ScMg₂Ir₂ (I4/mmm) by r²SCAN → magnetization M 0.00 Bohr magnetons per atom
Ca₃Sc₂Ge₃O₁₂ (Ia3̄d) by r²SCAN → electron effective mass m* 0.48 m₀
ScMgAl2 (P4/mmm), (101) surface by r2SCAN+rVV10 → surface formation energy 1.63 J m⁻²
Cu₂CdSnSe₂S₂ (Fmm2) by r²SCAN → vib. free energy (50 K) 28 meV atom⁻¹, vib. free energy (100 K) 23 meV atom⁻¹, vib. free energy (200 K) 0.0 meV atom⁻¹, vib. free energy (298 K) -33 meV atom⁻¹, vib. free energy (600 K) -178 meV atom⁻¹, vib. free energy (1000 K) -431 meV atom⁻¹
hexagonal Ti₃Sn, -1% (0001) biaxial strain by PET-OMAD-S (machine-learned potential) → E_strained − E_unstrained 2.422 meV atom⁻¹, average in-plane stress (tensile positive) -2.202 GPa
Cu₃P₁₁ (Cm) by r²SCAN → largest longitudinal component of the piezoelectric stress tensor in any direction 0.26 C/m2, highest longitudinal piezoelectric charge constant d 2.2 pC/N, maximum shear piezoelectric response d_shear 3.6 pC/N, abs(dh) 1.0 pC/N, longitudinal piezoelectric g constant maximised over direction 18.6 mV m/N, (k_t²)_max 0.4 %
NaY₃SiS₇ (P6₃), T/K = 300 by r²SCAN → cubic anharmonicity of the forces at classical thermal amplitudes as a percentage of the harmonic term 16, four-phonon percentage of the total scattering rate of heat-carrying phonons 5, Wigner coherence term as a percentage of total κL 15
CsMgNiCl6 (C2) by HSE → size of the largest magnetic moment inside any nickel atomic sphere 1.06 Bohr magnetons
Ti3Si4C7 (R3m), +1% biaxial strain in the (10-10) plane by GGA-PBEsol → lowest zone-center optical phonon frequency (negative if imaginary) 39.00 cm-1
film of rhombohedral Al₂O₃(011̄2) on SiO₂(001) (P4₁2₁2) by r2SCAN+rVV10 → closest atomic contact across the interface 1.68 Å, interface dipole Δ -2.01 eV
YRh₃C (Pm3̄m) by r²SCAN → magnetization M 0.00 Bohr magnetons per atom
Sc4PdPt2Ag (R-3m) by r²SCAN → plasma energy 4.98 eV, vF,rms 5.47 ×10⁵ m/s, electrical resistivity times electron MFP 11.5 ×10⁻¹⁶ Ω m², lowest plasma frequency ωp 4.80 eV, maximum plasma frequency 5.07 eV, ρ × λ (best axis) 11.1 ×10⁻¹⁶ Ω m²
γ-TiCu, tantalum on the titanium site, on 1 of 16 sublattice sites by optPBE-vdW (remark: doubtful: it includes the strain energy of another functional's geometry) → energy of substitution 0.36 eV
MgSe (R3m) by HSE → calculated band gap 3.65 eV [expt.: MgSe (zinc blende, F-43m): band gap = 4.05 eV (300 K)]
Li₄SmY₃S₈ (R3̄m) by r²SCAN → E_above_hull 2 meV atom⁻¹, ρ 3.52 g/cm^3
BaGeAs (P6̄m2) by r2SCAN+rVV10 → shear modulus G 15.0 GPa, Young's modulus 40.6 GPa, Poisson ratio 0.35, ρ 5.50 g/cm^3, bulk modulus (K) 46.0 GPa, elastic anisotropy index Aᵁ 3.9
SrPdTeO₆ (0001) (P312), top layer a half layer of Sr, then 3 O, from the bulk band edges by r²SCAN → surface electron affinity (EA) 2.04 eV
Ra2BiFeS5 (Pnma), neutral Bi vacancy by r2SCAN+rVV10 → vacancy-induced Δμ_tot 1 Bohr magnetons
C₁₂H₁₁Br₄NO₂ (P2₁) by r2SCAN+rVV10 → electron effective mass m* 2.80 m₀
BaBiSbO₆ (P3̄1c), missing antimony atom by r2SCAN with HSE06 band edges → N_unpaired (q = +3) 4, N_unpaired (q = +2) 1, N_unpaired (q = 0) 1, N_unpaired (q = -1) 0.00, N_unpaired (q = -2) 1, N_unpaired (q = -3) 0.00
GdPt2 (Fd-3m) by r²SCAN → plasma energy 3.67 eV, vF,rms 4.42 ×10⁵ m/s, electrical resistivity times electron MFP 17.6 ×10⁻¹⁶ Ω m², current spin polarisation P 9 %
K₂PaTeO₆ (P4mm) by r²SCAN → potassium 3p occupation number per atom 6.0, mean energy of the filled potassium 3p states measured from the Fermi level -13.47 eV, protactinium 6d occupation number per atom 1.7, mean energy of the filled protactinium 6d states measured from the Fermi level -4.68 eV, protactinium 5f occupation number per atom 1.5, mean energy of the filled protactinium 5f states measured from the Fermi level -3.60 eV
AgV₂O₆ (C2/c) by r²SCAN → mean local plus induced spin moment per Ag atom 0.81 Bohr magnetons
K₂CrHf₂S₆ (C2/m) by r²SCAN → centroid of the occupied S 3p PDOS (E_VBM = 0) -3.93 eV